| compound | symmetry | method | remark | result |
|---|---|---|---|---|
| CuCoSnS4 (copper cobalt tin sulfide) | Imma, #74 | r2SCAN + spin-orbit coupling | The undoped crystal's own electrons and holes change the coefficient by 10 μV/K or more up to 10¹⁹ per cm³ at 600 K and up to 10²⁰ at 900 K, and the second set's often at heavier doping and lower temperature too. Those values, of which some even have their sign reversed, hang on the gap, and on giving electrons and holes the same relaxation time. r2SCAN usually makes a gap too narrow | undoped conductivity over relaxation time (c, 300 K) 9.8e-05 ×10¹⁸ per Ω m s; undoped conductivity over relaxation time (c, 600 K) 0.065 ×10¹⁸ per Ω m s; undoped conductivity over relaxation time (c, 900 K) 0.71 ×10¹⁸ per Ω m s |
| Ag2Cr2O7 (disilver dichromate) | P-1, #2 | r2SCAN + spin-orbit coupling | The undoped crystal's own electrons and holes change the coefficient by 10 μV/K or more up to 10¹⁸ per cm³ at 900 K, and the second set's often at heavier doping and lower temperature too. Those values hang on the gap, and on giving electrons and holes the same relaxation time. r2SCAN usually makes a gap too narrow. HSE06 gives these bands a gap of 2.42 eV | undoped conductivity over relaxation time (best conducting, 900 K) 0.0025 ×10¹⁸ per Ω m s; undoped conductivity over relaxation time (second, 900 K) 0.0015 ×10¹⁸ per Ω m s; undoped conductivity over relaxation time (third, 900 K) 0.00081 ×10¹⁸ per Ω m s |
| Ca5P3F | P63/mcm, #193 | r2SCAN + spin-orbit coupling | - | undoped conductivity over relaxation time (600 K) 0.00050 ×10¹⁸ per Ω m s; undoped conductivity over relaxation time (900 K) 0.022 ×10¹⁸ per Ω m s |
| Mg2HgCdSe4 | I-42m | r2SCAN + spin-orbit coupling | - | undoped conductivity over relaxation time (a, 900 K) 0.00075 ×10¹⁸ per Ω m s; undoped conductivity over relaxation time (c, 900 K) 0.00063 ×10¹⁸ per Ω m s |
| defect chalcopyrite cadmium indium telluride | - | HSE06 + spin-orbit coupling | - | undoped conductivity over relaxation time (900 K) 0.00062 ×10¹⁸ per Ω m s |
| ordered AgIn0.5Al0.5O2 | P-3m1, #164 | r2SCAN + spin-orbit coupling | The undoped crystal's own electrons and holes change the coefficient by 10 μV/K or more up to 10¹⁸ per cm³ at 900 K, and the second set's often at heavier doping and lower temperature too. Those values hang on the gap, and on giving electrons and holes the same relaxation time. r2SCAN usually makes a gap too narrow. HSE06 gives these bands a gap of 2.03 eV | undoped conductivity over relaxation time (a, 900 K) 0.016 ×10¹⁸ per Ω m s; undoped conductivity over relaxation time (c, 900 K) 0.020 ×10¹⁸ per Ω m s |
| Cu3AsSeS3 | Cm, #8 | r2SCAN + spin-orbit coupling | The undoped crystal's own electrons and holes change the coefficient by 10 μV/K or more up to 10²⁰ per cm³ at 300 K, up to 10²¹ at 600 K and up to 10²¹ at 900 K, and the second set's often at heavier doping and lower temperature too. Those values hang on the overlap, and on giving electrons and holes the same relaxation time. r2SCAN can close a real gap. HSE06 gives these bands a gap of 0.39 eV | undoped conductivity over relaxation time (best conducting, 300 K) 14 ×10¹⁸ per Ω m s; undoped conductivity over relaxation time (best conducting, 600 K) 19 ×10¹⁸ per Ω m s; undoped conductivity over relaxation time (best conducting, 900 K) 27 ×10¹⁸ per Ω m s; undoped conductivity over relaxation time (second, 300 K) 13 ×10¹⁸ per Ω m s; undoped conductivity over relaxation time (second, 600 K) 19 ×10¹⁸ per Ω m s; undoped conductivity over relaxation time (second, 900 K) 26 ×10¹⁸ per Ω m s |
| Al8C3N4 | R-3m, #166 | r2SCAN + spin-orbit coupling | The undoped crystal's own electrons and holes change the coefficient by 10 μV/K or more up to 10²¹ per cm³ at 300 K, up to 10²¹ at 600 K and up to 10²¹ at 900 K, and the second set's often at heavier doping and lower temperature too. Those values, of which some even have their sign reversed, hang on the overlap, and on giving electrons and holes the same relaxation time. r2SCAN can close a real gap. HSE06 gives these bands no gap | undoped conductivity over relaxation time (300 K) 77 ×10¹⁸ per Ω m s; undoped conductivity over relaxation time (600 K) 77 ×10¹⁸ per Ω m s; undoped conductivity over relaxation time (900 K) 77 ×10¹⁸ per Ω m s |